{"formula": "Sc3Rh", "sg": "Immm", "xc": "r2SCAN meta-GGA", "formation energy relative to the convex hull [meV per atom]": 32, "cohesive energy of the solid [eV/atom]": 4.91, "total density of states (TDOS) at EF [per eV per atom]": 0.85, "band value of the electronic specific heat coefficient [mJ/(mol K²)]": 7.96, "density [g/cm^3]": 4.83}
{"formula": "PdPtCuGe", "sg": "F-43m", "xc": "r2SCAN meta-GGA", "formation energy relative to the convex hull [meV per atom]": 107, "cohesive energy of the solid [eV/atom]": 4.67, "total density of states (TDOS) at EF [per eV per atom]": 0.45, "band value of the electronic specific heat coefficient [mJ/(mol K²)]": 4.28, "density [g/cm^3]": 12.95, "formation energy E_f calculated with spin–orbit coupling (SOC) [eV/atom]": -0.263}
{"formula": "Ti2Pd2Pt", "sg": "Cmcm", "xc": "r2SCAN meta-GGA", "formation energy relative to the convex hull [meV per atom]": 2, "cohesive energy of the solid [eV/atom]": 5.44, "total density of states (TDOS) at EF [per eV per atom]": 0.60, "band value of the electronic specific heat coefficient [mJ/(mol K²)]": 7.05, "density [g/cm^3]": 10.89, "formation energy E_f calculated with spin–orbit coupling (SOC) [eV/atom]": -0.787}
{"formula": "Li2RhAl", "sg": "F-43m", "xc": "r2SCAN meta-GGA", "formation energy relative to the convex hull [meV per atom]": 99, "cohesive energy of the solid [eV/atom]": 3.53, "total density of states (TDOS) at EF [per eV per atom]": 0.31, "band value of the electronic specific heat coefficient [mJ/(mol K²)]": 2.88, "density [g/cm^3]": 4.51}